- NaTlPtO4 (space group Imma): DFT (r2SCAN) formation enthalpy -1.01 eV atom⁻¹
- Cs2HgTe2 (space group I4/mmm, no. 139): hybrid DFT (HSE06) theoretical direct band gap 2.47 eV
- In4Ta3NbO16 (space group C2, no. 5): DFT (PBEsol) theoretical energy gap 3.16 eV
- AgAlP2Se6 (space group C2, no. 5): r²SCAN + spin-orbit coupling thermoelectric power of the undoped crystal along its lowest-resistivity direction at 900 K -427 uV/K, intrinsic Seebeck coefficient along the second most conductive axis at 900 K -553 uV/K, Seebeck coefficient α without doping (third most conductive axis, T = 900 K) -270 uV/K
- Si0.1875Ge0.6875Sn0.125/germanium heterojunction on a (001) Ge substrate: HSE06 + spin-orbit coupling electron barrier from the first layer into the second layer -0.0247 eV, hole barrier from the first layer into the second layer 0.0764 eV, theoretical bandgap of the first layer 0.664 eV, theoretical bandgap of the second layer 0.716 eV
- BaIr2GaSn (space group P4/nmm), neutral Sn-on-Ir antisite (4-fold site), 30-atom cell: DFT (r2SCAN) density of states within about 0.4 eV of the Fermi energy 0.516 states/eV per atom
- CdZnTeSe (space group I2_12_12_1, no. 24): r²SCAN+rVV10 tellurium electric field gradient (Vzz) 5.61 ×10²¹ V/m², (Vxx − Vyy)/Vzz at the Te site 0.10, selenium electric field gradient (Vzz) -5.62 ×10²¹ V/m², (Vxx − Vyy)/Vzz at the Se site 0.01
- SnTeSe (space group C2/m, no. 12), at 300 K: r²SCAN+rVV10 median group velocity of heat-carrying phonons along the direction of lowest thermal conductivity 0.95 km/s, τ_median of heat carriers along the axis of smallest κ 38 ps
- K2Cd(N3)4 (space group C2/m, no. 12), conduction-band electrons: r²SCAN + spin-orbit coupling maximum PF/τ at 300 K 8.5 ×10¹⁰ W/(m K² s), maximum PF/τ at 600 K 12 ×10¹⁰ W/(m K² s), maximum PF/τ at 900 K 13 ×10¹⁰ W/(m K² s)
- V3Al2C2N3 (space group R3m, no. 160), -2% biaxial strain in the (10-10) plane: MACE-MPA-0 (machine-learned potential) cell volume per atom 8.6 A^3/atom
- Ba4CaO5 (space group I4/m): DFT (r2SCAN) ρ 5.625 g/cm^3, mean nearest-neighbour (NN) spacing 2.567 Å, a-axis length 8.535 Å, lattice parameter c 5.425 Å, average distance from Ba to its 6 nearest neighbors 2.750 Å
- CdPaBr6 (space group C2/m): r²SCAN+rVV10 energy above the ground-state hull 42 meV/atom, cohesive energy 3.54 eV atom⁻¹, ρ 5.21 g/cm^3, formation energy with SOC -1.401 eV atom⁻¹
- Ti2Cu3Si (space group P63/mmc): PET-OMat-S (machine-learned potential) elastic stiffness c44 73.09 GPa, Poisson's ratio (Hill) 0.266, polycrystalline longitudinal sound velocity 6.086 km/s, S-wave velocity of the polycrystalline material 3.437 km/s, Debye temperature derived from elastic moduli 477.9 K
- Pt3S2 (space group Cmmm, no. 65): r²SCAN+rVV10 net magnetic moment μ 0.00 Bohr magnetons per atom
- Cu2GeTe3 (copper germanium telluride) (space group P31m, no. 157): hybrid DFT (HSE06) theoretical energy gap 0.00 eV
- amorphous Ta79Ti21 oxide: r²SCAN+rVV10 (remark: a learned potential made the glass) mass density 6.844 g/cm^3, E-modulus 95.869 GPa, avg. CN of cations 5.587, avg. bond length 1.949 Å, formation energy E_f -3.067 eV atom⁻¹
- RbAlSe2 (space group Fddd, no. 70), at 300 K: r²SCAN+rVV10 median group velocity of heat-carrying phonons along the direction of lowest thermal conductivity 1.1 km/s, τ_median of heat carriers along the axis of smallest κ 6.8 ps
- Ta2WN3 (space group P-62c): hybrid DFT (HSE06) minimum optical phonon frequency ω_min at the Γ point (imaginary modes negative) 114.8 cm-1
- BaSi6ON8 (space group Imm2), F on O's site: hybrid DFT (HSE06) (remark: further charges may be stable) transition level (+1/-1) above Ev 3.46 eV, transition level (+1/-1) below Ec 2.17 eV
- In7GaO12(110) slab (space group C2/c, no. 15), terminated by In over 3 O, from the bulk band edges: DFT (r2SCAN) surface EA 5.03 eV
- amorphous AlBO3 on GaN: DFT (r2SCAN) (remark: a learned potential made the glass) insulator mass density ρ 2.265 g/cm^3, ε_inf (insulator) 2.307
- Sc4GaN5 (space group R-3m, no. 166): DFT (PBEsol) elastic stiffness c33 434.9 GPa, elastic stiffness c44 116.0 GPa, Poisson's ratio (Hill) 0.243, polycrystalline longitudinal sound velocity 8.944 km/s, S-wave velocity of the polycrystalline material 5.214 km/s, Debye temperature derived from elastic moduli 779.3 K
- CuV2S4 (space group Fd-3m), (311) surface, ending in V over 3 S: DFT (r2SCAN) electron work function 5.21 eV
- Li4PdSnO6 (space group C2, no. 5): DFT (r2SCAN) conduction-band effective mass 2.20 m_e